Computed values

Crystal	Space group	Case	Functional	Remark	Result
Ag6SnF12	R-3	-	DFT (r2SCAN)	-	magnetization M 0.11 μ_B/atom
Zr6TiBi2	P-62m	-	DFT (r2SCAN)	-	electron population outside the atomic regions per formula unit 0.05
Cu3AgCd2Si2Se4Te4	C2	on the lattice of Cu3AgCd2Si2S4Te4	DFT-PBEsol	-	directionally averaged hole effective mass (harmonic mean) 0.212 m₀
Sr2CuIn3	Cm	-	DFT (r2SCAN)	-	magnetization M 0.00 μ_B/atom
Y2(CN2)3	R-3c	Ca substitutional on Y	r2SCAN with HSE06 band edges	further charges may be stable	0–0 transition energy for electron capture starting from charge state 0 4.00 eV; reorganization energy for electron capture by the q = 0 defect 0.80 eV; mean phonon energy Eph for capture of an electron by the 0 charge state 58 meV; HR factor S, lower limit (e⁻ capture, charge state 0) 13.7; classical activation energy for non-radiative electron capture by a centre of charge 0 3.24 eV; PL peak position for radiative electron capture by the 0 charge state 3.21 eV
PtAl4Sn	P4/mmm	-	HSE12s	-	lowest ω_opt(Γ) (< 0 if imaginary) 82.17 cm-1
SrCu2Ga5	Immm	-	DFT (r2SCAN)	-	plasma energy 5.48 eV; root-mean-square Fermi velocity 8.70 ×10⁵ m/s; product of resistivity and mean free path 14.8 ×10⁻¹⁶ Ω m²; lowest plasma frequency ωp 4.81 eV; ωp,max 6.29 eV; product of resistivity and electron mean free path along the most favourable axis 11.5 ×10⁻¹⁶ Ω m²
SrTiO3(110) covered by BeTe(110), coincidence cell 2	-	-	r2SCAN+rVV10	-	work of separation W_sep 1.05 J/m²; minimum interfacial distance 1.53 Å; interface dipole Δ 1.17 eV